Calculated properties

CrB-type niobium monoboride / r²SCAN+rVV10 / calculated density 7.58 g/cm³ / formation energy ΔEcp relative to the most competing phases -49 meV/atom / crystal binding energy relative to isolated atoms 7.40 eV atom⁻¹ / Fermi-level density of states 0.23 per eV per atom [measured: density 7.6 g/cm³ (orthorhombic, theoretical density)]
BaRa3O4 in Cmmm, no. 65 / r2SCAN / calculated density 7.949 g/cm³ / mean NN distance 2.826 Å / length of lattice vector a 8.042 Å / unit-cell parameter b 11.37 Å / lattice constant c 4.019 Å / ⟨d⟩ from the Ba site to its 6 NNs 2.813 Å